monoclinic Cu2S3Si was studied in r2SCAN meta-GGA, where its hull distance equals 6 meV per atom, its energy of cohesion equals 4.10 eV per atom and its mass density equals 3.99 g cm⁻³. When it is measured, the density is 3.63 g/cm³ (low-temperature).
tetragonal AuSnSr2 (space group #123) was studied in r2SCAN meta-GGA, where its ρλ along the worst axis equals 32.1 ×10⁻¹⁶ Ω m².